Calculated properties

When Pt9ZnIn2 (P4/mmm) is calculated with DFT (r2SCAN), the platinum 5d density of states at the Fermi energy per eV per platinum atom is 0.84, the zinc 3d density of states at the Fermi energy per eV per zinc atom is 0.014, the indium 5s density of states at the Fermi energy per eV per indium atom is 0.17 and the indium 5p density of states at the Fermi energy per eV per indium atom is 0.11.

We ran DFT (r2SCAN) on HfRhPt2 (P4/mmm, tetragonal) and found that its hafnium 5d density of states at the Fermi energy per eV per hafnium atom is 0.12, its rhodium 4d density of states at the Fermi energy per eV per rhodium atom is 1.16 and its platinum 5d density of states at the Fermi energy per eV per platinum atom is 0.71.

When LaAu5In (I-4m2) is calculated with DFT (r2SCAN), the lanthanum 5d density of states at the Fermi energy per eV per lanthanum atom is 0.95, the lanthanum 4f density of states at the Fermi energy per eV per lanthanum atom is 0.15, the gold 5d density of states at the Fermi energy per eV per gold atom is 0.076, the indium 5s density of states at the Fermi energy per eV per indium atom is 0.081 and the indium 5p density of states at the Fermi energy per eV per indium atom is 0.40.

When LaMgNiCd (Cmc21, orthorhombic) is calculated with DFT (r2SCAN), the lanthanum 5d density of states at the Fermi energy per eV per lanthanum atom is 0.88, the lanthanum 4f density of states at the Fermi energy per eV per lanthanum atom is 0.093, the nickel 3d density of states at the Fermi energy per eV per nickel atom is 0.36 and the cadmium 4d density of states at the Fermi energy per eV per cadmium atom is 0.010.